Computed values

Crystal & Space group & Functional & Result \\
\hline
Ca2Mg(PO4)2·2H2O & P-1 & r2SCAN & rms displacement at 298 K (Ca, a) 0.084 Å; rms displacement at 298 K (Ca, b) 0.084 Å; rms displacement at 298 K (Ca, c) 0.098 Å; rms displacement at 298 K (Mg, a) 0.082 Å; rms displacement at 298 K (Mg, b) 0.080 Å; rms displacement at 298 K (Mg, c) 0.078 Å \\
NdP5 & P21/m & r2SCAN & rms displacement at 298 K (Nd, a) 0.095 Å; rms displacement at 298 K (Nd, b) 0.079 Å; rms displacement at 298 K (Nd, c) 0.077 Å; rms displacement at 298 K (P, a) 0.094 Å; rms displacement at 298 K (P, b) 0.085 Å; rms displacement at 298 K (P, c) 0.088 Å \\
keutschite (AgCu$_2$AsS$_4$) & - & r2SCAN & rms displacement at 298 K (Ag, c) 0.155 Å; rms displacement at 298 K (Ag, perpendicular to c) 0.161 Å; rms displacement at 298 K (Cu, c) 0.138 Å; rms displacement at 298 K (Cu, perpendicular to c) 0.137 Å; rms displacement at 298 K (As, c) 0.088 Å; rms displacement at 298 K (As, perpendicular to c) 0.089 Å \\
ordered Ba$_{0.2}$Ca$_{0.8}$Se & C2/m, monoclinic & r²SCAN+rVV10 & rms displacement at 298 K (Se, a) 0.094 Å; rms displacement at 298 K (Se, b) 0.094 Å; rms displacement at 298 K (Se, c) 0.094 Å \\